Simulation summary

crystal  symmetry  case  theory  remark  result  experiment
Li2CuP2O7  C2/c  -  r2SCAN shifted to the HSE06 gap  -  n(0) 1.57; high-frequency relative permittivity 2.45; real refractive index (589 nm) 1.58; optical anisotropy Δn in the long-wavelength limit 0.014; double refraction for 589 nm light 0.014; Abbe number V_d 50  -
PdF4  P2/c  -  r2SCAN+rVV10  -  theoretical electronic band gap 1.34 eV  -
Eu3B8O16  P-1  -  HSE06 hybrid DFT  -  theoretical electronic band gap 0.00 eV  -
PtCu  P-6m2  -  r2SCAN meta-GGA  -  unscreened Drude ħω_p 7.15 eV; minimum unscreened plasma energy over polarizations 5.26 eV; energy of the lowest plasmon mode 13.11 eV; LSPR quality factor −ε′/ε″ (λ = 633 nm) 0.55; total solar absorptance of an opaque surface 30 %; light transmittance τ_v of a 10 nm layer 25 %  -
SnSi5C6  R3  -3% uniaxial deformation along [0001], cell otherwise fixed  r2SCAN meta-GGA  -  theoretical electronic band gap 2.79 eV  -
AgIn3P2Te2  P-4m2  Te-on-P antisite defect (TeP)  r2SCAN+rVV10 with HSE06 band edges  -  trap level E_t − E_v (0/+1) 0.72 eV; trap depth E_c − E_t (0/+1) 0.01 eV  -
MnNiP2  Pmc2_1  -  r2SCAN meta-GGA  -  plasma frequency 2.40 eV; v_F,rms 2.75 ×10⁵ m/s; product of resistivity and mean free path 25.1 ×10⁻¹⁶ Ω m²; smallest principal plasma frequency 1.41 eV; max. plasma freq. 2.97 eV; ρλ product along the best axis 16.1 ×10⁻¹⁶ Ω m²  -
InS9  R-3  gap: HSE06, wavelength: 589, thickness: 500  r2SCAN with independent particles and HSE06's gap, where absorption reaches 1 per μm  by direct transitions alone, 0.26 eV above the indirect gap  optical absorption edge taken at α = 1 μm⁻¹ 1.59 eV  -
BiMnVO5  P-1  -  r2SCAN+U  -  absolute local spin moment on Mn including SOC 4.16 μ_B  -
LaPt5  P6/mmm  -  r2SCAN meta-GGA  -  density 16.49 g cm⁻³; average nearest-neighbor distance 2.774 Å; lattice parameter a 5.422 Å; unit-cell edge length c 4.407 Å; average nearest-neighbor distance at the 6-coordinate La site 3.130 Å  a = 5.386, c = 4.378 Å (Cu5Ca type)
MnV4O12  C2  -  r2SCAN+U  -  average phonon frequency of the Mn atoms 311 1/cm; average phonon frequency of the V atoms 392 1/cm; average phonon frequency of the O atoms 435 1/cm  -
Sr2InTaO6  C2/m  Ti on Ta's site, in the growth that favours it most  r2SCAN with HSE06 band edges  further charges may be stable  formation energy (charge 0, Fermi level at VBM) 1.46 eV; formation energy (charge -1, Fermi level at VBM) 2.62 eV; formation energy (charge -2, Fermi level at VBM) 8.04 eV  -
V9TlSn2  P-3c1  (10-11) face  r2SCAN meta-GGA  -  surface energy 1.89 J/m²  -
strontium metavanadate  C2/c  -  r2SCAN meta-GGA  -  C44 1.9 GPa; C55 13.0 GPa; C66 35.4 GPa; C15 -6.7 GPa; C25 -1.7 GPa; C35 -2.8 GPa  -
Cs3Fe2S4  Pnma  -  r2SCAN meta-GGA  -  mean-field ordering temperature 959 K; Weiss temperature -365 K; magnon bandwidth 127 meV; maximum spin wave speed c_max 35 km s⁻¹  -
ottemannite Sn2S3  Pnma  F on S's site, site 4c at 0.28 0.25 0.71, in the growth that favours it most  r2SCAN+rVV10 with HSE06 band edges  -  formation energy (charge +1, Fermi level at VBM) 0.02 eV; formation energy (charge -1, Fermi level at VBM) 1.69 eV  -
Nb2Co2SiGe  P-4m2  +2.4% uniaxial deformation along [001], cell otherwise fixed  DD-r2SCANH  -  theoretical minimum direct band gap 1.718 eV  -
tetragonal spinel lithium zinc niobate  -  -  PBE0  -  theoretical electronic band gap 5.40 eV  -
TiCuGeAs  P4/nmm  -  r2SCAN meta-GGA  -  N(E_F) 0.21 per eV per atom  -
Ba2NiPdO5  Cmc2_1  -  r2SCAN+U  -  volume magnetization μ_0M 0.22 T; DOS spin polarization at E_F 23 %  -
MgNi9Ge2  P4/mmm  -  r2SCAN meta-GGA  -  Ni 3d PDOS at E_F (states/eV/Ni atom) 0.73; Ge 4s PDOS at E_F (states/eV/Ge atom) 0.033; Ge 4p PDOS at E_F (states/eV/Ge atom) 0.17  -
Ca3In2As4  Pnnm  -  r2SCAN+rVV10  -  C44 45.0 GPa; C55 37.4 GPa; C66 26.4 GPa  -
La2CoPd3Ge4  P4mm  -  r2SCAN meta-GGA  -  ρλ product along the least favorable axis 41.5 ×10⁻¹⁶ Ω m²  -
NiTiTaO6  P4_2nm  -  r2SCAN+U and HSE06  -  ε(0) 30.9  -